Computed values

RhBO3 [R-3c]; r²SCAN; volume of the unit cell (hexagonal axes): 270.3 Å³; number of atoms in the cell: 30
Sn2CGe [R3m]; GGA-PBE; volume of the unit cell (hexagonal axes, 12 atoms): 274.3 Å³
Mo<sub>3</sub>KSe<sub>3</sub> [P6<sub>3</sub>/m, no. 176]; r²SCAN; volume of the unit cell (14 atoms): 328.3 Å³
AlBaSb<sub>2</sub>O<sub>8</sub> [P-3m1, no. 164]; GGA-PBEsol; volume of the unit cell (12 atoms): 197.3 Å³
TaNb2C3 [P-3m1]; AM05; volume of the unit cell: 66.31 Å³; number of atoms in the cell: 6
AlPt [R-3m, no. 166]; MEAM (force field); volume of the unit cell (hexagonal axes): 88.45 Å³; number of formula units Z: 3
rock-salt CaTe [Fm-3m]; GGA-PBEsol; volume of the unit cell: 250.3 Å³; number of atoms in the cell: 8
CrTa<sub>3</sub> [Immm, no. 71]; HSE; volume of the unit cell: 131.8 Å³; number of atoms in the cell: 8
La8P4Se3 [C2/m]; BEEF-vdW; volume of the unit cell (Z = 2): 893.1 Å³
GaIn<sub>2</sub>Co<sub>2</sub>Sc<sub>5</sub> [P4/mbm, no. 127]; r²SCAN; volume of the unit cell (Z = 2): 389.2 Å³
Ag<sub>3</sub>CsS<sub>2</sub> [R-3m, no. 166]; HSEsol; volume of the unit cell (hexagonal axes): 615.4 Å³; number of atoms in the cell: 18; volume per atom: 34.19 Å³
AsSBr [P21/m]; PBEsol+D3; volume of the unit cell: 143.9 Å³; number of atoms in the cell: 6